Computed values

Ti2Mo2CN3 in Imm2, No. 44
functional: MACE-MPA-0 (machine-learned potential)
unit cell volume: 160.8 Å³
number of atoms in the cell: 16

C26H32Cl2N4NiO2 in P-1, No. 2
functional: r2SCAN+rVV10
conventional cell volume: 590.3 Å³
number of atoms in the cell: 67

Hf2Zr2C in C2/m, No. 12
functional: HSE06
volume of the conventional unit cell (10 atoms): 192.5 Å³

Nb5Ga3 in I4/mcm, No. 140
functional: r2SCAN
volume of the conventional unit cell (32 atoms): 537.9 Å³

GeSeTe in I2_12_12_1, No. 24
functional: PBEsol
remark: doubtful: it relaxed to a cell whose proportions differ from the given one's by over 8%
conventional cell volume (12 atoms): 358.0 Å³

cubic perovskite KTO
functional: HSEsol
volume of the conventional unit cell: 62.15 Å³
number of atoms in the cell: 5
volume per atom: 12.43 Å³

Zr3Mo2N5 in R-3m, No. 166
functional: PET-MAD-S 1.6 (machine-learned potential)
unit cell volume (hexagonal axes, 30 atoms): 339.2 Å³

Y4Ti4Si3Ge in I4mm, No. 107
functional: PET-OMat-S (machine-learned potential)
unit cell volume: 496.7 Å³
number of formula units Z: 2
volume per atom: 20.70 Å³

BaInAlGe2 in P3m1, No. 156
functional: PET-OMAD-S (machine-learned potential)
conventional cell volume (5 atoms): 130.7 Å³

YZrF7 in P21/m
functional: PBE
unit-cell volume: 288.5 Å³
number of formula units Z: 2

Ba2Cu3O4Cl2 in I4/mmm
functional: revPBE
cell volume (22 atoms): 462.7 Å³

cobalt aluminide in R-3m, No. 166
functional: PBE
cell volume (hexagonal axes): 74.17 Å³
number of atoms in the cell: 6
volume per atom: 12.36 Å³

Ba2Zn3Sn in Fmmm
functional: r2SCAN
unit-cell volume (48 atoms): 1449 Å³

Ba4SeCl6 in Imm2, No. 44
functional: r2SCAN+rVV10
cell volume V (Z = 2): 668.4 Å³

TiNiAl2 in I4/mmm, No. 139
functional: PBE
conventional cell volume: 113.6 Å³
number of atoms in the cell: 8

InFe3O6 in R3, No. 146
functional: PBEsol
volume of the unit cell (hexagonal axes, 30 atoms): 315.9 Å³

Ag4AlGa3Se8 in P1, No. 1
functional: PBEsol
volume of the unit cell (16 atoms): 388.2 Å³

NiAs2O4 in P42/mbc
functional: PBE+U
conventional cell volume: 402.9 Å³
number of atoms in the cell: 28

Cr3Si-type Ti3Hg
functional: rVV10
cell volume V (Z = 2): 142.3 Å³
volume per atom: 17.78 Å³

NaScZr2N4 in R-3m, No. 166
functional: r2SCAN
unit cell volume (hexagonal axes): 301.0 Å³
number of formula units Z: 3
volume per atom: 12.54 Å³

Ca2MgY3Te3Se3 in Cm, No. 8
functional: HSE06
unit cell volume: 638.4 Å³
number of formula units Z: 2
volume per atom: 26.60 Å³

Hf4ZrSSe9 in Cm, No. 8
functional: rev-vdW-DF2
volume of the conventional unit cell (30 atoms): 739.8 Å³

SrAg2Si2 in Fmmm
functional: r2SCAN
conventional cell volume (20 atoms): 403.8 Å³

SrMg3SiN4 in I4_1/a, No. 88
functional: r2SCAN
unit cell volume (144 atoms): 1793 Å³
volume per atom: 12.45 Å³

Mg8GaAl2 in Immm
functional: r2SCAN
unit cell volume: 459.1 Å³
number of formula units Z: 2

Cr3Si4 in I4/mmm, No. 139
functional: PET-OMat-S (machine-learned potential)
cell volume V (14 atoms): 166.4 Å³

Sc3CoCu2 in P4/mmm, No. 123
functional: MACE-MPA-0 (machine-learned potential)
unit cell volume: 99.70 Å³
number of formula units Z: 1

Hg3NCl3 in Pm, No. 6
functional: PET-OMat-S (machine-learned potential)
volume of the conventional unit cell (7 atoms): 186.1 Å³

C10H9ClN2O in P-1, No. 2
functional: r2SCAN+D3(BJ)
remark: doubtful: the cell isn't fully relaxed
cell volume (46 atoms): 448.2 Å³

TaNbO5 in Pm, No. 6
functional: PBEsol
volume of the unit cell: 95.88 Å³
number of formula units Z: 1

Be2Zn3SSe4 in I-4m2, No. 119
functional: optPBE-vdW
volume of the unit cell (20 atoms): 411.7 Å³
volume per atom: 20.59 Å³

C6H12N2O4Sn in C2/c, No. 15
functional: r2SCAN+rVV10
unit-cell volume: 944.1 Å³
number of formula units Z: 4